Simulation summary

| compound | space group | theory | result |
|---|---|---|---|
| Pd5ZnSe | P4/mmm | r²SCAN+rVV10 | unit cell volume 108.0 Å³; number of atoms in the cell 7 |
| Y3InB | Pm-3m, #221 | DFT (PBE) | cell volume V (5 atoms) 128.6 Å³; volume per atom 25.71 Å³ |
| CeRhAl | Pnma, #62 | r2SCAN meta-GGA | cell volume V (24 atoms) 474.7 Å³; volume per atom 19.78 Å³ |
| CaB2VO6 | P-1, #2 | PBE+U | cell volume V (Z = 1) 106.5 Å³; volume per atom 10.65 Å³ |
| ReSTe | P6_3mc, #186 | PBE+D3(BJ) | unit cell volume (Z = 2) 119.0 Å³; volume per atom 19.83 Å³ |
| Mg2ZnO3 | P-3m1, #164 | DFT (PBEsol) | unit-cell volume 56.83 Å³; number of atoms in the cell 6 |
| β-CuCNS | P6_3mc, #186 | PET-OMAD-S (machine-learned potential) | unit cell volume 132.8 Å³; number of formula units Z 2; volume per atom 16.60 Å³ |
| LaY2Ag | P4/mmm | r2SCAN meta-GGA | unit cell volume 118.4 Å³; number of formula units Z 1 |
| Ba3Sr9Bi4I4Br8 | C2, #5 | HSE06 hybrid DFT | unit cell volume 2420 Å³; number of atoms in the cell 56 |
| SnGe2Si5 | I-42m, #121 | HSE06 hybrid DFT | unit-cell volume 356.1 Å³; number of formula units Z 2; volume per atom 22.26 Å³ |
| KCu3S2 | C2/m, #12 | r²SCAN+D4 | unit cell volume 418.6 Å³; number of formula units Z 4; volume per atom 17.44 Å³ |
| CaInBr3 | R3m, #160 | r2SCAN meta-GGA | cell volume (hexagonal axes) 561.5 Å³; number of formula units Z 3 |